Simulation summary

formula; symmetry; method; result
tetragonal Pd4CuAg4; I4/mmm, No. 139; r²SCAN; "bare conduction-electron plasma energy E_p 6.09 eV; −ε′/ε″ (633 nm) 0.47; absorptance averaged over the solar spectrum in the opaque limit 36 %; T_vis of a 10 nm film 30 %; hyperbolic bandwidth 0.00 eV; interband ε_2 averaged over 800–2500 nm 20"
orthorhombic ScRh2Sn2; Pmmn, No. 59; r²SCAN; average volume per atom 19.2 Å³/atom